## Mn6Fe3NiGa2 (I-4m2)
r²SCAN results
remark: the magnetic order is undecided
max. atomic moment: 3.62 Bohr magnetons
net magnetization: 0.41 T
unsigned degree of spin polarisation at E_F: 56 %
energetic preference for ferromagnetism over the lowest-lying alternative ordering: -92 meV per magnetic atom

## rock-salt HfN, +1.2% biaxial strain in the (110) plane
PET-MAD-S 1.6 (machine-learned potential) results
strain-induced change in total energy: 4.468 meV atom⁻¹
mean biaxial stress (tension positive): 5.025 GPa

## alpha-Zr (P63/mmc)
r²SCAN results
basal-plane ρλ: 16.62 10⁻¹⁶ Ω m²
ρλ along the c-axis: 12.02 10⁻¹⁶ Ω m²

## ordered Hf0.5Ti1.5N (Amm2)
PET-OMat-S (machine-learned potential) results
E_form: -1.3 eV atom⁻¹